Calculations on K4Zr6SbTe11 [Pm] with r²SCAN yield a magnetic moment of 0.00 μB/formula unit.

Calculations on MnFeNi6 [P4/mmm] with GGA-PBEsol yield a magnetic moment of 9.78 μB/formula unit.

Calculations on GeH2As2O8·H2O [P1] with r²SCAN+rVV10 yield a magnetic moment of 0.00 μB/formula unit.

With r²SCAN, we obtain for BaAg4Ga2 [I4/mmm] a magnetic moment of 0.00 μB/formula unit.

With r²SCAN+rVV10, we obtain for La2BiN [R-3m] (remark: the magnetic order is undecided) a magnetic moment of 0.14 μB/formula unit.

With r²SCAN+U, we obtain for Ac2NiFeO6 [I4/m] a magnetic moment of 6.0 μB/formula unit.

With DFT-LDA, we obtain for Ni2CoPd [P4/mmm] (remark: doubtful) a magnetic moment of 3.20 μB/formula unit.

Calculations on Li3In [P21/m] with GGA-PBE yield a magnetic moment of 0.00 μB/formula unit.